1. TiRuRh2 intermetallic (space group P4/mmm): r2SCAN ε′(633 nm) 0.92, absorptive part ε2 of the complex permittivity for 633 nm light 42
2. ordered Mg0.8Zn0.2Ga (space group P4/mmm): r2SCAN ε′(633 nm) -26, absorptive part ε2 of the complex permittivity for 633 nm light 7.1